Simulation summary

At the r2SCAN level, ReO3-type scandium trifluoride shows a conventional cell volume (4 atoms) of 65.44 Å³.
According to PBEsol, KO$_4$Br (I4$_1$/a, tetragonal) has a cell volume (24 atoms) of 398.4 Å³.
According to r2SCAN, AlZnTa (Amm2, orthorhombic) has a conventional cell volume of 358.8 Å³ and a number of formula units Z of 8.
At the r2SCAN+rVV10 level, InSc$_2$TlTe$_4$ (R$\bar{3}$m, rhombohedral) shows a unit cell volume (hexagonal axes, 24 atoms) of 735.4 Å³.
At the PBE level, InCu2BiSb2 (R3m) shows a conventional cell volume (hexagonal axes) of 437.1 Å³ and a number of formula units Z of 3.
According to PBEsol, Al$_2$In$_3$N$_2$As$_3$ (R3m, rhombohedral) has a cell volume V (hexagonal axes, 30 atoms) of 615.9 Å³.
At the PBE level, PbI2 (P3m1) shows a cell volume V (9 atoms) of 445.5 Å³ and a volume per atom of 49.50 Å³.
At the AM05+U level, TiZrMg$_2$O$_6$ (P4/mmm, tetragonal) shows a cell volume (10 atoms) of 125.0 Å³ and a volume per atom of 12.50 Å³.
According to PBEsol, SnIn$_2$Cd$_2$Sr$_8$Si$_3$ (Fmm2, orthorhombic) has a unit cell volume (64 atoms) of 2028 Å³.
According to PBE, Al$_2$NiRh (P4/mmm, tetragonal) has a unit-cell volume (4 atoms) of 51.58 Å³.
According to LDA, cupric sulfide (P6$_3$mc, hexagonal) has a volume of the unit cell of 196.7 Å³ and a number of atoms in the cell of 12.
At the MACE-MPA-0 (machine-learned potential) level, CuO (Cmce) (remark: doubtful: it relaxed to a cell whose proportions differ from the given one's by over 8%) shows a volume of the unit cell (Z = 8) of 179.3 Å³.